Simulation summary

Calculations on AgF6PSe3 (space group C2/m) with r2SCAN+rVV10 yield a single-layer thickness (outermost atoms, center to center) of 7.36 angstrom, a bulk layer spacing d of 7.49 angstrom and a shortest interatomic distance between layers of 2.79 angstrom. With r2SCAN+rVV10, we obtain for YPSe2S2 (space group P-1) a single-layer thickness (outermost atoms, center to center) of 5.57 angstrom, a bulk layer spacing d of 7.05 angstrom and a shortest interatomic distance between layers of 3.65 angstrom. With r2SCAN+rVV10, we obtain for SSeSn2 (space group Pmc2_1) a single-layer thickness (outermost atoms, center to center) of 2.95 angstrom, a bulk layer spacing d of 5.67 angstrom and a shortest interatomic distance between layers of 3.34 angstrom. With r2SCAN+rVV10, we obtain for Te2Zr (space group P6_3mc) a single-layer thickness (outermost atoms, center to center) of 3.53 angstrom, a relaxation strain of the exfoliated layer of 0.2 %, a bulk layer spacing d of 6.88 angstrom and a shortest interatomic distance between layers of 4.06 angstrom. Calculations on I4LiSn (space group C2/m) with r2SCAN+rVV10 yield a single-layer thickness (outermost atoms, center to center) of 3.57 angstrom, a bulk layer spacing d of 6.90 angstrom and a shortest interatomic distance between layers of 4.06 angstrom.